optB86b-vdW run on CeSn3 intermetallic [Pm-3m, no. 221] (remark: in its own antiferromagnetic order) finished: magnetic moment = 0.00 μB/atom
r²SCAN+rVV10 run on La4NiSb5 (lanthanum nickel antimonide) [Cmcm, no. 63] finished: magnetic moment = 0.00 μB/atom
DFT-r2SCAN run on Gd3Lu13O24 (gadolinium lutetium oxide) [C2, no. 5] finished: magnetic moment = 0.17 μB/atom
r²SCAN+U run on In2AlMoO6 (indium aluminum molybdenum oxide) [R3, no. 146] finished: magnetic moment = 0.00 μB/atom
DFT-PBEsol run on RbCrN2 (rubidium chromium nitride) [Fd-3m, no. 227] finished: magnetic moment = 0.00 μB/atom
DFT-r2SCAN run on Sc5S4Cl2 [R-3m, no. 166] finished: magnetic moment = 0.00 μB/atom
r²SCAN+rVV10 run on Os2OCl8 [C2/m, no. 12] finished: magnetic moment = 0.00 μB/atom
PBE+U run on filled skutterudite Fe4LaSb12 (remark: in its own antiferromagnetic order) finished: magnetic moment = 0.00 μB/atom
DFT-HSE06 run on AlMgLaLiN3 [C2/m, no. 12] finished: magnetic moment = 0.00 μB/atom
r²SCAN+U run on CsCrUO6 (cesium chromium uranium oxide) [P2_1/c, no. 14] finished: magnetic moment = 0.00 μB/atom
DFT-r2SCAN run on Ru2CoNi2Al3 intermetallic [R3m, no. 160] finished: magnetic moment = 0.37 μB/atom
DFT-HSE06 run on Tm2O3 (thulium(III) oxide) [R-3c, no. 167] (remark: 4f moments left out) finished: magnetic moment = 0.00 μB/atom